First-principles data

| Formula | Symmetry | Method | Result |
|---|---|---|---|
| PbBPF10 | P-62m | DFT-PBEsol | unit cell volume (Z = 3) 551.3 Å³ |
| hexagonal AlC4SiZr6 | P-6m2 | MACE-MPA-0 (machine-learned potential) | unit cell volume 186.8 Å³; number of atoms in the cell 12 |
| triclinic Cu2MoO8W | P-1 | DFT-PBEsol | unit cell volume 265.4 Å³; number of atoms in the cell 24 |
| tetragonal Bi2GaIn | P-4m2 | DFT-PBEsol | unit cell volume (4 atoms) 139.3 Å³ |
| Ag2In2Se3Te | C2 | DFT-PBEsol | unit cell volume 458.2 Å³; number of atoms in the cell 16 |
| cubic AuNb | Pm-3m | DFT-PBEsol | unit cell volume 35.13 Å³; number of atoms in the cell 2 |
| rhombohedral C4Hf2NbTi | R3m | DFT-PBEsol | unit cell volume (hexagonal axes) 272.1 Å³; number of atoms in the cell 24 |
| orthorhombic CuOZr3 | Cmcm | DFT-r2SCAN | unit cell volume (Z = 4) 328.6 Å³ |
| tetragonal As3In5P2 | I-4m2 | PET-OMat-S (machine-learned potential) | unit cell volume 566.7 Å³; number of atoms in the cell 20; volume per atom 28.34 Å³ |
| orthorhombic BaBi2CaZn | Cmc2_1 | r2SCAN+rVV10 | unit cell volume (20 atoms) 653.8 Å³ |
| c-S2Ti | - | PBEsol+U | unit cell volume 920.9 Å³; number of atoms in the cell 48 |
| triclinic KS5SiTa | P-1 | r2SCAN+rVV10 | unit cell volume (16 atoms) 374.9 Å³ |
| Ti3MoTe3O2F16 | P1 | r2SCAN+rVV10 | unit cell volume 794.0 Å³; number of atoms in the cell 50 |
| monoclinic ILiO4 | P2_1/c | rev-vdW-DF2 | unit cell volume 136.0 Å³; number of atoms in the cell 12 |
| RbKCl2 | R-3m | WC | unit cell volume (hexagonal axes) 390.8 Å³; number of atoms in the cell 12 |
| 2H-AgAlO2 | - | DFT-PBEsol | unit cell volume 87.62 Å³; number of atoms in the cell 8 |
| zincblende GaSb | F-43m | DFT-PBEsol | unit cell volume (8 atoms) 228.3 Å³; volume per atom 28.54 Å³ |
| tetragonal CrNaO2 | I4_1/amd | r2SCAN+U+rVV10 | unit cell volume (16 atoms) 156.5 Å³ |
| C7H9AuCl2N | C2/m | r2SCAN+rVV10 | unit cell volume (Z = 4) 871.2 Å³ |
| orthorhombic MoSi4W | Cmmm | DFT-PBE | unit cell volume 163.6 Å³; number of formula units Z 2; volume per atom 13.64 Å³ |
| tetragonal Mg2SiTe4 | I-42m | optPBE-vdW | unit cell volume 492.6 Å³; number of atoms in the cell 14 |
| spinel Al2HgS4 | - | DFT-r2SCAN | unit cell volume (Z = 8) 1098 Å³ |
| B1 InP | - | HISS | unit cell volume (Z = 4) 161.9 Å³ |
| monoclinic Al3GaIn2N7Y | Cm | DFT-HSE06 | unit cell volume 358.3 Å³; number of formula units Z 2 |
| Sc3AlO6 | Cm | PET-OMAD-S (machine-learned potential) | unit cell volume (20 atoms) 222.9 Å³ |
| orthorhombic AlGaNP | Pmm2 | DFT (LDA) | unit cell volume 59.44 Å³; number of atoms in the cell 4; volume per atom 14.86 Å³ |
| Ba3Sr3Sn2Te8 | Pm | PET-OMAD-S (machine-learned potential) | unit cell volume 601.9 Å³; number of atoms in the cell 16; volume per atom 37.62 Å³ |
| cubic In2Se4Zn | Fd-3m | PET-OMat-S (machine-learned potential) | unit cell volume (Z = 8) 1447 Å³ |
| triclinic BrCl2I3Y2 | P1 | HSE06+D3 | unit cell volume 325.2 Å³; number of formula units Z 1 |
| rhombohedral HgMgSe2 | R3m | DFT-PBE | unit cell volume (hexagonal axes) 345.6 Å³; number of formula units Z 3 |
| triclinic C10H12P2O4 | P-1 | rVV10 | unit cell volume (28 atoms) 292.0 Å³; volume per atom 10.43 Å³ |
| monoclinic C3SSe2Y6 | C2/m | MACE-MPA-0 (machine-learned potential) | unit cell volume (24 atoms) 476.9 Å³; volume per atom 19.87 Å³ |